DFT results

formula  symmetry  functional  R(450 nm) [%]  R(550 nm) [%]  R(633 nm) [%]  R(650 nm) [%]
Sc3GaO (scandium gallium oxide)  No. 194  DFT-r2SCAN  41  41  45  46